Computed values

CsReCl₆ (space group R3̄), (112̄0)-oriented surface, 4.7 Å thick layer by DFT-PBEsol → surface ionisation energy 5.95 eV
La₂AuAl₇ (space group P4̄m2) by DFT-r2SCAN → closest Al–Al contact distance 2.56 Å, Au–Al nearest-neighbor distance 2.61 Å, La–Al nearest-neighbor distance 3.32 Å
CsSrCaO₆Br (space group R3) by DFT-PBEsol → V/N 16.1 Å3/atom
K₅H₄Cl (space group Immm) by DFT-PBEsol → compression modulus 15 GPa
GdCo₅ (space group P6/mmm) by DFT-r2SCAN → electron occupation of the 5d subshell per gadolinium atom 2.5, occupied Gd 5d band center relative to the Fermi level -2.89 eV, electron occupation of the 4f subshell per gadolinium atom 7.0, occupied Gd 4f band center relative to the Fermi level -4.89 eV, electron occupation of the 3d subshell per cobalt atom 7.7, occupied Co 3d band center relative to the Fermi level -2.85 eV
ZrCuGeP (space group P4/nmm) by DFT-r2SCAN → electric field gradient (EFG) Vzz at zirconium nuclei 1.82 ×10²¹ V/m², quadrupole asymmetry parameter for zirconium 0.00, Zr quadrupolar coupling constant CQ (absolute value) 7.76 MHz, highest zero-field quadrupole resonance frequency of the Zr nuclei 2.33 MHz, electric field gradient (EFG) Vzz at copper nuclei 1.10 ×10²¹ V/m², quadrupole asymmetry parameter for copper 0.00
Al₃P₂As (space group I4̄m2), +3% biaxial strain parallel to (001) by DFT (LDA) → energy relative to the unstrained structure 13.55 meV per atom, average in-plane stress (tensile positive) 3.382 GPa
C₁₂H₂₆Cl₂N₂O₂ (space group P1̄) by r2SCAN+rVV10 → average Bader volume of C 7.7 Å³, average Bader volume of H 5.6 Å³, average Bader volume of O 15.7 Å³, average Bader volume of N 9.9 Å³, average Bader volume of Cl 33.1 Å³
C15 ScNi₂ by DFT-r2SCAN → compression modulus 156 GPa
GaPaI₆ (space group C2/m) by r2SCAN+rVV10 → effective mass of holes in the [101] direction 0.37 m0, effective mass of holes in the [101̄] direction 1.1 m0, hole effective mass along [010] 5.0 m0
C₄H₄O₄N₂ (space group P2₁/c) by DFT-HSE06 → calculated Eg 2.84 eV
Ba₂AgGa (space group R3m) by r2SCAN+rVV10 → elastic shear modulus 6.1 GPa, E-modulus 16.0 GPa, lateral contraction ratio ν 0.32, crystallographic density Dx 4.72 g/cc, K 11.6 GPa, universal elastic anisotropy index 5.4